| compound | space group | case | functional | result |
|---|---|---|---|---|
| rhombohedral Br6CaCu | R-3, #148 | - | PBEsol+DMFT | electronic heat capacity coefficient γ 18.992 mJ/(mol K²) |
| cubic CoGaRuV | F-43m, #216 | at the lattice parameters of RuFeCoGa | PBEsol+DMFT | electronic heat capacity coefficient γ 27.844 mJ/(mol K²) |
| rhombohedral Mg2N2Ni3Y3 | R-3m, #166 | - | PBEsol+DMFT | electronic heat capacity coefficient γ 11.22 mJ/(mol K²) |
| monoclinic Ac3GeZn | C2/m, #12 | - | DFT (r2SCAN) | energy above hull 81 meV/atom; cohesive energy 3.62 eV/atom; states at Fermi level 0.77 per eV per atom; unenhanced Sommerfeld coefficient 9.10 mJ/(mol K²); density 7.99 g/cm³; formation energy with spin-orbit coupling -0.433 eV/atom |
| cubic AcAlO3 | Pm-3m, #221 | - | r2SCAN, quasi-harmonic to first order, at constant pressure, with the electrons' part, if any | heat capacity at constant pressure at 300 K by r2SCAN 97.5 J/(mol K) |
| Mg2Pt3Cu | Cmmm | - | DFT (r2SCAN) | energy above hull 0.0 meV/atom; cohesive energy 4.75 eV/atom; states at Fermi level 0.28 per eV per atom; unenhanced Sommerfeld coefficient 3.96 mJ/(mol K²); density 13.13 g/cm³; formation energy with spin-orbit coupling -0.662 eV/atom |
| orthorhombic Ag2BiO3 | Pnn2, #34 | - | DFT (r2SCAN) | vibrational entropy (50 K) 37.8 J/(mol K); vibrational entropy (100 K) 82.2 J/(mol K); vibrational entropy (200 K) 150.0 J/(mol K); vibrational entropy (298 K) 199.8 J/(mol K); vibrational entropy (600 K) 297.0 J/(mol K); vibrational entropy (1000 K) 371.4 J/(mol K) |
| monoclinic Br8CeCsNa2 | P2/m, #10 | - | r2SCAN+rVV10 | energy above hull 87 meV/atom; cohesive energy 3.23 eV/atom; states at Fermi level 0.05 per eV per atom; unenhanced Sommerfeld coefficient 1.3 mJ/(mol K²); density 3.73 g/cm³ |